Calculated properties

* cubic Na3SbO3 (space group I-43m, No. 217): r2SCAN + SOC valence-band Δ_SO 0.021 eV, valence-band spin splitting Δ_v 0.00 meV, spin-orbit-induced spin splitting in the conduction band 0.00 meV
* V2GeSi3 (space group Amm2): MS-PBEl mean atomic volume 13.1 Å^3/atom
* monoclinic Cu2Ga2Te3S (space group C2, No. 5): r2SCAN ion-clamped dielectric constant (r²SCAN) 10.68
* cubic GeV2S4 (space group Fd-3m, No. 227): r2SCAN bulk modulus 85 GPa